DFT results

Q: What does r2SCAN give for Y3Cu5Al6 intermetallic in Pmmn?
A: The closest Cu–Al contact distance is 2.50 Å, the Cu–Cu nearest-neighbor distance is 2.65 Å and the closest Y–Cu contact distance is 2.92 Å.

Q: What does r2SCAN+rVV10 shifted to the HSE06 gap give for Fr2CuAsBr6 in Fm-3m?
A: The direct absorption coefficient at 589 nm is 0.00 per μm and the maximum theoretical PV efficiency for a 0.5-micrometer-thick absorber (direct absorption only) is 5.2 %.

Q: What does r2SCAN give for pyrochlore Cd2Nb2O7?
A: The electron density-of-states effective mass is 0.37 m₀, the effective density of states in the conduction band at 300 K is 5.5e+18 cm^-3, the energy offset of the second conduction band from the first is 0.85 eV, the effective mass of holes is 2.0 m₀, the density of states effective mass of holes is 14 m₀ and the effective density of states in the valence band at 300 K is 1.4e+21 cm^-3.

Q: What does r2SCAN give for Th5Be3Si3 in Amm2?
A: The theoretical band gap Eg is 0.00 eV.

Task: estimate the MACE-MPA-0 (machine-learned potential) result for Ni7Zn3 intermetallic in C2/m.
Answer: G_VRH 66.81 GPa, aggregate Young's modulus Y (VRH) 176.2 GPa, Poisson's ratio (Voigt–Reuss–Hill average) 0.319, polycrystalline P-wave velocity 5.371 km/s, isotropic aggregate VS 2.771 km/s and θD^el 408.2 K

Q: What does r2SCAN give for AgGa2Al in R3m?
A: The imaginary part of the interband dielectric function at 3 eV is 10 and the imaginary part of the interband dielectric function at 5 eV is 1.8.

Q: What does r2SCAN+U give for TlZn2PuCl8 in R-3?
A: The Pu magnetic moment is 4.73 Bohr magnetons.

Task: estimate the r2SCAN result for Pt5Ge (platinum germanide) in P-1.
Answer: average volume per atom 15.4 Å³/atom

Q: What does r2SCAN give for MgZnGa2 intermetallic in P4/mmm?
A: The imaginary part of the interband dielectric function at 0.5 eV is 37, the imaginary part of the interband dielectric function at 0.75 eV is 45, the imaginary part of the interband dielectric function at 1 eV is 37, the imaginary part of the interband dielectric function at 1.25 eV is 49, the imaginary part of the interband dielectric function at 1.5 eV is 40 and the imaginary part of the interband dielectric function at 2 eV is 24.

Q: What does r2SCAN+rVV10 with HSE06 band edges give for a Ca monovacancy (V_Ca) in SrCa3Te4 (strontium calcium telluride) in Cmmm (4f (0.25, 0.25, 0.5), growth limit minimizing the defect's ΔHf)?
A: The defect formation enthalpy with the Fermi energy at midgap is 0.66 eV.

Q: What does r2SCAN give for Ca(BF4)2 in C2/c?
A: The closest B–F contact distance is 1.40 Å and the closest Ca–F contact distance is 2.31 Å.

Q: What does r2SCAN give for L21 Co2NbGa?
A: The root-mean-square displacement of Co along one axis at 298 K is 0.067 Å, the root-mean-square displacement of Nb along one axis at 298 K is 0.056 Å and the root-mean-square displacement of Ga along one axis at 298 K is 0.065 Å.